First-principles data

Ca₆RhCr₃O₁₂ in R3̄, no. 148 / PBE+U (remark: another spin order may be lower) / magnetic moment per formula unit: 2.99 μB
Cs2PbTe2 in Ibam / r2SCAN meta-GGA / magnetic moment: 0.00 μB per formula unit
CrTa₃Se₈ in P6̄m2, no. 187 / r2SCAN+rVV10 / magnetic moment per formula unit: 0.79 μB
Co3Mn5O16 in Cm / r2SCAN+U / net moment: 2.00 μB/formula unit
Ti₃MoC₃ in Cmcm, no. 63 / DFT (PBEsol) / net magnetic moment: 0.00 μB per formula unit
K₂PtSb₂ in Cmcm, no. 63 / r2SCAN meta-GGA / magnetic moment: 0.00 μB per formula unit
Sr₂Cu₂IrO₅ in Cmmm, no. 65 / r2SCAN meta-GGA / net moment: 0.00 μB per formula unit
Cs2NaAlF6 in Fm-3m / r2SCAN0 / magnetic moment per formula unit: 0.00 μB